Computed values

compound  space group  case  method  result
trigonal CsAu3S2  P-3m1, trigonal  absolute temperature 300 K  r²SCAN+rVV10  frequency below which heat is carried (50%) 23 cm-1; frequency below which heat is carried (90%) 70 cm-1
FeB-type HfSi  -  -  r2SCAN  percent change of axes for 1 percent of volume (a) 0.36; percent change of axes for 1 percent of volume (b) 0.34; percent change of axes for 1 percent of volume (c) 0.30